{"formula": "Ba3Sr3Sb2N2", "sg": "P63/mmc", "case": "Sr vacancy", "xc": "HSE06", "remark": "further charges may be stable", "(0/-1) CTL above the VBM [eV]": 0.00, "(0/-1) CTL below the CBM [eV]": 1.34, "(-1/-2) CTL above the VBM [eV]": 0.02, "(-1/-2) CTL below the CBM [eV]": 1.33}
{"formula": "hexagonal F6Rb2Th", "sg": "P-62m, No. 189", "case": "Pr-on-Th substitution (PrTh)", "xc": "DD-RSH-CAM", "remark": "further charges may be stable; 4f levels left out", "(+1/0) CTL above the VBM [eV]": 1.76, "(+1/0) CTL below the CBM [eV]": 10.90, "(0/-1) CTL above the VBM [eV]": 4.10, "(0/-1) CTL below the CBM [eV]": 8.57}
{"formula": "kyawthuite (bismuth antimonate)", "sg": "C2/c, No. 15", "case": "Bi vacancy defect (VBi)", "xc": "HSE06", "(0/-1) CTL above the VBM [eV]": 1.47, "(0/-1) CTL below the CBM [eV]": 2.83, "(-1/-3) CTL above the VBM [eV]": 1.69, "(-1/-3) CTL below the CBM [eV]": 2.60}
{"formula": "trigonal O6SbScTi", "sg": "P-31c, No. 163", "case": "H interstitial (H_i)", "xc": "r2SCAN with HSE06 band edges", "remark": "further charges may be stable", "(+1/0) CTL above the VBM [eV]": 3.71, "(+1/0) CTL below the CBM [eV]": 0.72}
{"formula": "ZnAl2GeN4", "sg": "I-42m", "case": "Ge on Al's site", "xc": "r2SCAN with HSE06 band edges", "(+1/0) CTL above the VBM [eV]": 4.18, "(+1/0) CTL below the CBM [eV]": 0.05}
{"formula": "amorphous Nb2O5", "case": "W on Nb's site, mean over sites", "xc": "HSE06", "remark": "this method failed its lab check; a learned potential made the glass", "(+1/0) CTL above the VBM [eV]": 3.88, "(+1/0) CTL below the CBM [eV]": 0.43}
{"formula": "rhombohedral AlIn3O6", "sg": "R-3, No. 148", "case": "F-on-O substitution (FO), 18f site at (0.02, 0.2, 0.4)", "xc": "HSE06", "remark": "further charges may be stable", "(+1/0) CTL above the VBM [eV]": 3.31, "(+1/0) CTL below the CBM [eV]": 0.03}
{"formula": "orthorhombic AsBePSn", "sg": "I2_12_12_1, No. 24", "case": "Sb-on-Sn substitution (SbSn)", "xc": "HSE06", "(+1/0) CTL above the VBM [eV]": 1.08, "(+1/0) CTL below the CBM [eV]": 0.30, "(0/-1) CTL above the VBM [eV]": 1.35, "(0/-1) CTL below the CBM [eV]": 0.03}
{"formula": "A-lanthanum oxide", "case": "N-on-O substitution neighboring a Sr-on-La substitution (NO–SrLa)", "xc": "HSE06", "remark": "the host may rearrange around N_O–Sr_La(+1)", "(+1/-1) CTL above the VBM [eV]": 2.16, "(+1/-1) CTL below the CBM [eV]": 3.14}
{"formula": "ordered inverse spinel zinc orthostannate", "sg": "P4_122, No. 91", "case": "N-on-O substitution (NO), Wyckoff 8d, x = 0.26, y = 0.48, z = 0.99", "xc": "r2SCAN with HSE06 band edges", "(+1/0) CTL above the VBM [eV]": 0.67, "(+1/0) CTL below the CBM [eV]": 2.59, "(0/-1) CTL above the VBM [eV]": 1.98, "(0/-1) CTL below the CBM [eV]": 1.28}
{"formula": "monoclinic Al3GaN4", "sg": "Cm, No. 8", "case": "N vacancy defect (VN), Wyckoff site 2a, x = 0.44, y = 0, z = 0.76", "xc": "HSE06", "(+3/+2) CTL above the VBM [eV]": 0.65, "(+3/+2) CTL below the CBM [eV]": 4.24, "(+2/+1) CTL above the VBM [eV]": 0.65, "(+2/+1) CTL below the CBM [eV]": 4.24, "(+1/0) CTL above the VBM [eV]": 3.91, "(+1/0) CTL below the CBM [eV]": 0.98}
{"formula": "Ag2GeO3", "sg": "P212121", "case": "Ag vacancy, site 4a at 0.02 0.1 0.27", "xc": "r2SCAN with HSE06 band edges", "(0/-1) CTL above the VBM [eV]": 0.15, "(0/-1) CTL below the CBM [eV]": 1.16}